{"compound": "orthorhombic AlAuMnNi", "space_group": "#47", "method": "LDA", "remark": "not the ground state", "net magnetic moment [μB per formula unit]": 3.20}
{"compound": "tetragonal AsInO6Si", "space_group": "#102", "method": "HSE06", "net moment m per formula unit [μ_B]": 0.00}
{"compound": "tetragonal ClF4Rb", "space_group": "#123", "method": "r²SCAN+rVV10", "magnetic moment per formula unit [μB]": 0.00}
{"compound": "monoclinic HgN2S2Th2", "space_group": "#12", "method": "r²SCAN+rVV10", "total magnetization [μB per formula unit]": 0.00}
{"compound": "Rb2MgMnF6", "space_group": "P4/mmm", "method": "r2SCAN", "remark": "not the ground state", "total magnetic moment [μB per formula unit]": 5.0}
{"compound": "rhombohedral O12ReSc6", "space_group": "#148", "method": "HSE06", "remark": "other calculations of this phase find no net moment", "total spin moment [μB/formula unit]": 1.00}
{"compound": "monoclinic Cd3Cl16HgLi8", "space_group": "#10", "method": "r²SCAN+rVV10", "total spin moment [μB/formula unit]": 0.00}
{"compound": "LiMnPO4", "space_group": "Pnma", "method": "r2SCAN", "magnetic moment per formula unit [μB]": 0.00}
{"compound": "rhombohedral BiFeIn2O6", "space_group": "#146", "method": "PBEsol+SOC", "remark": "not the ground state", "magnetic moment per formula unit [μB]": 4.99}
{"compound": "monoclinic Se4Sr2Zr", "space_group": "#14", "method": "r²SCAN+rVV10", "total magnetic moment per formula unit [μB]": 0.00}
{"compound": "orthorhombic AgAuMnO4", "space_group": "#74", "method": "r²SCAN+U", "total magnetic moment [μB per formula unit]": 0.00}
{"compound": "hexagonal Al6MnPb2", "space_group": "#189", "method": "HSE06", "remark": "another spin order may be lower", "magnetic moment [μB/formula unit]": 1.95}
{"compound": "rhombohedral BiRh3S6", "space_group": "#166", "method": "r²SCAN+rVV10", "magnetic moment [μB/formula unit]": 0.00}
{"compound": "hexagonal Ag2AuGd6", "space_group": "#189", "method": "r2SCAN", "magnetic moment [μB per formula unit]": 50.34}
{"compound": "hexagonal Au4CuRb", "space_group": "#187", "method": "r2SCAN", "magnetic moment [μB/formula unit]": 0.00}
{"compound": "hexagonal RuS8V4", "space_group": "#194", "method": "r2SCAN", "magnetic moment per formula unit [μB]": 0.05}